## In3Ti10Sb3 (space group P-62m)
r²SCAN results
volume of the conventional unit cell: 302.2 Å³
number of formula units Z: 1

## Cr5S3Cl4 (space group P1)
r2SCAN+rVV10 results
unit cell volume: 230.6 Å³
number of atoms in the cell: 12

## VOCl (space group Pmmn)
rev-vdW-DF2 results
volume of the conventional unit cell: 97.11 Å³
number of atoms in the cell: 6

## AlB3N4 (space group Amm2)
N12 results
cell volume V (16 atoms): 113.1 Å³

## ScZrC4 (space group P6/mmm)
HSE results
cell volume V (6 atoms): 51.71 Å³

## SnHg2SiP4 (space group I-4)
r²SCAN results
unit cell volume (16 atoms): 371.7 Å³

## Ga3Pd2 (space group P6_3/mmc)
HSE results
cell volume: 171.5 Å³
number of atoms in the cell: 10

## Te2MoO9 (space group P4/mmm)
LDA results
conventional cell volume (Z = 1): 161.2 Å³

## MgK2Br4 (space group I4/mmm)
r2SCAN+rVV10 results
cell volume (14 atoms): 444.5 Å³

## CoAuSi2 (space group Pmc21)
SevenNet-0 (machine-learned potential) results
unit cell volume (8 atoms): 114.4 Å³
volume per atom: 14.30 Å³

## MoTiB2 (space group Pmc2_1)
r²SCAN results
volume of the unit cell (Z = 2): 82.24 Å³
volume per atom: 10.28 Å³

## Bi2MnLi (space group P4/nmm)
PET-OMat-S (machine-learned potential) results
remark: not the ground state
unit cell volume: 200.5 Å³
number of atoms in the cell: 8

## SnZn2Mg2SiO8 (space group Imm2)
MACE-MPA-0+D3(BJ) (machine-learned potential) results
conventional cell volume: 301.3 Å³
number of formula units Z: 2

## LuTiNO2 (space group I212121)
GGA-PBEsol results
unit-cell volume: 222.7 Å³
number of formula units Z: 4
volume per atom: 11.13 Å³

## RbIF6 (space group R-3m)
r²SCAN results
cell volume V (hexagonal axes): 439.5 Å³
number of formula units Z: 3

## CdZnSe2 (space group R3m)
Stillinger-Weber (force field) results
unit cell volume (hexagonal axes, 12 atoms): 300.9 Å³
volume per atom: 25.08 Å³

## ZrAsSe (space group Immm)
LDA results
conventional cell volume (12 atoms): 234.2 Å³
volume per atom: 19.52 Å³

## Bi2Au2Ba (space group P4/nmm)
r2SCAN+rVV10 results
cell volume V: 285.6 Å³
number of atoms in the cell: 10
volume per atom: 28.56 Å³

## Al2PAs (space group Pmn2_1)
MACE-MPA-0 (machine-learned potential) results
conventional cell volume: 175.6 Å³
number of formula units Z: 2
volume per atom: 21.94 Å³

## AlVFe2 (space group P4/mmm)
r²SCAN results
volume of the unit cell (Z = 1): 45.64 Å³

## SnCs2Cl6 (space group Fm-3m)
MACE-MPA-0+D3(BJ) (machine-learned potential) results
volume of the unit cell (36 atoms): 1123 Å³

## Ga2NP (space group P3m1)
PET-OMat-S (machine-learned potential) results
unit cell volume: 193.1 Å³
number of formula units Z: 3

## Al2InAs3 (space group I-4m2)
GGA-PBEsol results
unit cell volume: 294.6 Å³
number of atoms in the cell: 12

## LiGaZr2O6 (space group P4/mmm)
GGA-PBE results
cell volume V (10 atoms): 139.7 Å³